First-principles data

Task: estimate the r²SCAN result for BaPd2In3 (Cmcm).
Answer: net spin moment 0.0 μB/atom

Q: What does r²SCAN give for Y5Co5Al (Cmcm)?
A: The net spin moment is 0.0 μB/atom.

Task: estimate the r2SCAN+rVV10 result for Cu2MnSnTe4 (I-42m).
Answer: net spin moment 0.0 μB/atom

Q: What does r²SCAN give for Y2CuTiS5 (Cmc2_1)?
A: The net spin moment is 0.0 μB/atom.

Q: What does HSEsol give for a (010) film of Ir2Pt (about 12 Å thick, with Co for the outermost Ir)?
A: The net spin moment is 0.7 μB/atom.

Q: What does r2SCAN+U give for Sr3MnO5 (P4/nmm)?
A: The net spin moment is 0.0 μB/atom.

Task: estimate the r2SCAN+rVV10 result for C12H19CuN5O2S (P-1).
Answer: net spin moment 0.0 μB/atom

Q: What does r2SCAN+rVV10 give for SnTeO4 (Cmcm)?
A: The net spin moment is 0.0 μB/atom.

Task: estimate the LAK result for KFeO3 (Pm-3m).
Answer: net spin moment 0.9 μB/atom

Task: estimate the vdW-DF3-opt2 result for CuAl2O4 (Fd-3m).
Answer: net spin moment 0.1 μB/atom

Task: estimate the HSE result for Sr2CrNbO6 (C2/m) (under 6 GPa pressure) (remark: not the ground state).
Answer: net spin moment 0.3 μB/atom

Task: estimate the r²SCAN result for Na4Sc3NpS8 (R-3m).
Answer: net spin moment 0.0 μB/atom